DFT (r2SCAN) run on LiNd2HO3 in Immm finished: electron mass (along a) = 0.42 m_e, electron mass (along b) = 0.49 m_e, electron mass (along c) = 0.89 m_e
r2SCAN+rVV10 run on Rb4As2S5 in Cm finished: electron mass (along b) = 0.79 m_e, electron mass (at 19° from [101]) = 0.86 m_e, electron mass (at 9° from [10−1]) = 2.6 m_e